DFT results

HSE06 hybrid DFT predicts that Y5ScWO12 [P1, no. 1] has a cell volume V of 249.3 Å³, a number of atoms in the cell of 19 and a volume per atom of 13.12 Å³.
r2SCAN meta-GGA predicts that ZrCo3As2 [C2/m, no. 12] has a cell volume V of 489.2 Å³ and a number of formula units Z of 6.
DFT (PBE) predicts that HoPdSb [P6_3mc, no. 186] has a cell volume V of 135.0 Å³ and a number of atoms in the cell of 6.
r2SCAN meta-GGA gives V3Ag2 [I4/mmm, no. 139] a cell volume V (10 atoms) of 149.0 Å³.
r2SCANh gives Ca7Ag16MgSe16 [P-3m1, no. 164] a cell volume V of 916.4 Å³ and a number of atoms in the cell of 40.
r2SCAN meta-GGA predicts that LaCuZn2Ge [Imm2, no. 44] has a cell volume V (10 atoms) of 186.9 Å³.
DFT-LDA gives Sr3As2 [P-3m1] a cell volume V of 152.7 Å³ and a number of formula units Z of 1.
r2SCAN meta-GGA gives MgPd6SnB [F-43m, no. 216] a cell volume V of 535.7 Å³ and a number of formula units Z of 4.
PET-OMat-S (machine-learned potential) predicts that Sr2TiSnO6 [Fm-3m, no. 225] has a cell volume V of 523.2 Å³, a number of formula units Z of 4 and a volume per atom of 13.08 Å³.
r2SCAN meta-GGA gives NaNi4P3 [P4/mmm, no. 123] a cell volume V of 102.3 Å³ and a number of atoms in the cell of 8.
HSE06 hybrid DFT gives CsBiSTe [R3m, no. 160] a cell volume V (hexagonal axes) of 425.7 Å³ and a number of atoms in the cell of 12.
DFT (PBEsol) gives VFeC [P3m1] a cell volume V (Z = 1) of 29.42 Å³.